Computed values

compound  space group  system  method  result
CsCuMgTe2  No. 119  lithium atom occupying a magnesium lattice site  the study of a defect (r²SCAN+rVV10, against HSE06's band edges)  defect formation enthalpy at mid-gap E_F under the growth conditions most favourable to the defect -0.37 eV
MgZn4Te5  No. 156  thallium atom occupying a magnesium lattice site  the study of a defect (r²SCAN+rVV10, against HSE06's band edges)  defect formation enthalpy at mid-gap E_F under the growth conditions most favourable to the defect 1.00 eV
BaSn3O4  P-62c  interstitial N  the study of a defect (r²SCAN, against HSE06's band edges)  defect formation enthalpy at mid-gap E_F under the growth conditions most favourable to the defect 3.26 eV; energy to form the interstitial from its elemental reservoir at a mid-gap Fermi level 2.23 eV
Hg2Cd3SeS4  No. 119  copper atom occupying a cadmium lattice site  the study of a defect (r²SCAN+rVV10, against HSE06's band edges, with one trapped carrier's self-interaction removed)  defect formation enthalpy at mid-gap E_F under the growth conditions most favourable to the defect 0.51 eV; mid-gap defect formation energy minimised over sites and allowed chemical potentials 0.51 eV
CuBe2AlTe4  No. 31  interstitial hydrogen  the study of a defect (r²SCAN, against HSE06's band edges)  defect formation enthalpy at mid-gap E_F under the growth conditions most favourable to the defect 1.40 eV
GaAl3O6  No. 148  interstitial arsenic  the study of a defect (r²SCAN, against HSE06's band edges)  defect formation enthalpy at mid-gap E_F under the growth conditions most favourable to the defect 7.87 eV; energy to form the interstitial from its elemental reservoir at a mid-gap Fermi level 7.87 eV
LaAuO2  No. 166  interstitial hydrogen  the study of a defect (r²SCAN, against HSE06's band edges)  defect formation enthalpy at mid-gap E_F under the growth conditions most favourable to the defect 1.66 eV
GaAl3N4  No. 31  interstitial copper  the study of a defect (r²SCAN, against HSE06's band edges, with one trapped carrier's self-interaction removed)  defect formation enthalpy at mid-gap E_F under the growth conditions most favourable to the defect 4.75 eV; formation energy of interstitial Cu at mid-gap, referenced to elemental Cu 4.71 eV
KCuMgTe2  No. 156  interstitial hydrogen  the study of a defect (r²SCAN, against HSE06's band edges)  defect formation enthalpy at mid-gap E_F under the growth conditions most favourable to the defect 0.99 eV
Ba3SiO  No. 62  interstitial hydrogen  the study of a defect (r²SCAN, against HSE06's band edges)  defect formation enthalpy at mid-gap E_F under the growth conditions most favourable to the defect 0.48 eV
RbKPbSnBr2Cl4  P21/m  S on Cl's site  the study of a defect (r²SCAN+rVV10, against HSE06's band edges, with one trapped carrier's self-interaction removed)  defect formation enthalpy at mid-gap E_F under the growth conditions most favourable to the defect 0.41 eV
Mg2ZnO3  No. 164  vacant oxygen site  the study of a defect (r²SCAN, against HSE06's band edges)  defect formation enthalpy at mid-gap E_F under the growth conditions most favourable to the defect 1.71 eV
SrICl  No. 62  interstitial hydrogen  the study of a defect (r²SCAN+rVV10, against HSE06's band edges)  defect formation enthalpy at mid-gap E_F under the growth conditions most favourable to the defect 2.65 eV